Calculated properties

We ran r2SCAN on CaNi5P2 (Immm) and found that its energy above the convex hull is 6 meV/atom, its cohesive energy is 4.65 eV per atom, its density of states at the Fermi level is 0.64 per eV per atom, its bare Sommerfeld coefficient is 12.00 mJ/(mol K²) and its D_calc is 6.40 g cm⁻³. When PdAg (P21/m, monoclinic) is calculated with PBEsol+DMFT, the electronic specific heat coefficient is 1.012 mJ/(mol K²). When ZrCoNiSi2 (I-4m2, tetragonal) (+1% uniaxial strain along [001]) is calculated with PBEsol+DMFT, the electronic specific heat coefficient is 17.850 mJ/(mol K²). When PdAgZn2 (P4/mmm, tetragonal) is calculated with r2SCAN, the energy above the convex hull is 33 meV/atom, the cohesive energy is 2.78 eV per atom, the density of states at the Fermi level is 0.30 per eV per atom, the bare Sommerfeld coefficient is 2.80 mJ/(mol K²) and the D_calc is 9.71 g cm⁻³. We ran r2SCAN on Th6TcPb2 (P-62m, hexagonal) and found that its energy above the convex hull is 16 meV/atom, its cohesive energy is 5.59 eV per atom, its density of states at the Fermi level is 0.94 per eV per atom, its bare Sommerfeld coefficient is 20.07 mJ/(mol K²), its D_calc is 11.79 g cm⁻³ and its ΔH_f (incl. SOC) is -0.332 eV per atom. When Na2Si2O5 (P21/c, monoclinic) is calculated with r2SCAN, the isochoric molar heat capacity at 50 K is 20.7 J/(mol K), the isochoric molar heat capacity at 100 K is 64.8 J/(mol K), the isochoric molar heat capacity at 200 K is 120.6 J/(mol K), the isochoric molar heat capacity at 298 K is 153.0 J/(mol K), the isochoric molar heat capacity at 600 K is 197.1 J/(mol K) and the isochoric molar heat capacity at 1000 K is 213.3 J/(mol K). Experimentally, Na2Si2O5 (SOL-A) has a heat capacity of 37.404 cal/(mol K) (298 K). We ran PBEsol+DMFT on ε-Fe3N and found that its electronic specific heat coefficient is 69.80 mJ/(mol K²). When Cr2Rh5Ir (Pbam, orthorhombic) is calculated with r2SCAN, the energy above the convex hull is 1 meV/atom, the cohesive energy is 5.33 eV per atom, the density of states at the Fermi level is 0.94 per eV per atom, the bare Sommerfeld coefficient is 17.76 mJ/(mol K²), the D_calc is 12.35 g cm⁻³ and the ΔH_f (incl. SOC) is -0.171 eV per atom. We ran r2SCAN on CaMg2Au (Cmcm) and found that its energy above the convex hull is 0.0 meV/atom, its cohesive energy is 2.76 eV per atom, its density of states at the Fermi level is 0.46 per eV per atom, its bare Sommerfeld coefficient is 4.36 mJ/(mol K²), its D_calc is 4.97 g cm⁻³ and its ΔH_f (incl. SOC) is -0.542 eV per atom. We ran r²SCAN, quasi-harmonic to first order, at constant pressure, with the electrons' part, if any on TiNi4P2 (P42/mnm, tetragonal) and found that its heat capacity at constant pressure at 300 K (r2SCAN) is 162.4 J/(mol K). When Ag3RhCl8 (C222) is calculated with r²SCAN+rVV10, the energy above the convex hull is 21 meV/atom, the cohesive energy is 2.86 eV per atom, the density of states at the Fermi level is 0.34 per eV per atom, the bare Sommerfeld coefficient is 9.7 mJ/(mol K²) and the D_calc is 4.16 g cm⁻³. We ran r2SCAN on NbPd12Cu3 (P4/mmm, tetragonal) and found that its energy above the convex hull is 41 meV/atom, its cohesive energy is 4.38 eV per atom, its density of states at the Fermi level is 0.79 per eV per atom, its bare Sommerfeld coefficient is 29.9 mJ/(mol K²) and its D_calc is 11.21 g cm⁻³. When Ca2AuGa (P21/m) is calculated with r2SCAN, the energy above the convex hull is 43 meV/atom, the cohesive energy is 3.26 eV per atom, the density of states at the Fermi level is 0.69 per eV per atom, the bare Sommerfeld coefficient is 6.48 mJ/(mol K²), the D_calc is 5.55 g cm⁻³ and the ΔH_f (incl. SOC) is -0.663 eV per atom. We ran r2SCAN on Na2SeO4 (Fddd, orthorhombic) and found that its S_vib(50 K) is 14.7 J/(mol K), its S_vib(100 K) is 50.4 J/(mol K), its S_vib(200 K) is 114.8 J/(mol K), its S_vib(298 K) is 164.5 J/(mol K), its S_vib(600 K) is 268.8 J/(mol K) and its S_vib(1000 K) is 353.5 J/(mol K). We ran PBEsol on Ga4P2AsSb (P-4m2) and found that its lowest optical-branch frequency at the BZ center (negative for an imaginary mode) is 55.79 cm^-1, its average linear thermal expansion coefficient at 300 K is 5.976 ppm/°C, its mode-averaged Grüneisen parameter at T = 300 K is 0.753, its constant-pressure heat capacity (Cp) at 300 K is 183.12 J/(mol K) and its absolute entropy at 298.15 K is 249.92 J/(mol K). When Pt11Ga5 (P2/m) is calculated with r2SCAN, the energy above the convex hull is 10 meV/atom, the cohesive energy is 5.33 eV per atom, the density of states at the Fermi level is 0.39 per eV per atom, the bare Sommerfeld coefficient is 14.6 mJ/(mol K²), the D_calc is 17.36 g cm⁻³ and the ΔH_f (incl. SOC) is -0.508 eV per atom. We ran PBEsol+DMFT on FeCoGaGe (P4/mmm, tetragonal) (2 + 2 superlattice) and found that its electronic specific heat coefficient is 9.048 mJ/(mol K²). When Ti2V2CN3 (Cmmm, orthorhombic) is calculated with PBEsol+DMFT, the electronic specific heat coefficient is 15.616 mJ/(mol K²). When Mo2Ru (P4/mmm, tetragonal) is calculated with PBEsol+DMFT, the electronic specific heat coefficient is 11.439 mJ/(mol K²). When CoAg4Cu3 (P3m1, trigonal) (-0.75% biaxial strain in the (10-10) plane) is calculated with PBEsol+DMFT, the electronic specific heat coefficient is 78.776 mJ/(mol K²). We ran PBEsol+DMFT on V8O (P42/mnm, tetragonal) and found that its electronic specific heat coefficient is 21.915 mJ/(mol K²). When Pt3AuBi8 (R-3, rhombohedral) is calculated with r²SCAN+rVV10, the energy above the convex hull is 7 meV/atom, the cohesive energy is 3.75 eV per atom, the density of states at the Fermi level is 0.34 per eV per atom, the bare Sommerfeld coefficient is 9.6 mJ/(mol K²), the D_calc is 13.03 g cm⁻³ and the ΔH_f (incl. SOC) is -0.137 eV per atom. When PdCuGa (C2/m, monoclinic) is calculated with r2SCAN, the energy above the convex hull is 87 meV/atom, the cohesive energy is 3.96 eV per atom, the density of states at the Fermi level is 0.32 per eV per atom, the bare Sommerfeld coefficient is 2.25 mJ/(mol K²) and the D_calc is 9.75 g cm⁻³. We ran r2SCAN on Ti3GeO8 (C222, orthorhombic) and found that its equilibrium volume at 300 K is 11.28 A^3/atom, its density at 300 K is 4.22 g cm⁻³, its static-lattice bulk modulus is 196 GPa, its bulk modulus B at 0 K is 192 GPa, its bulk modulus B at 300 K is 191 GPa and its isobaric heat capacity at 300 K is 220 J/(mol K).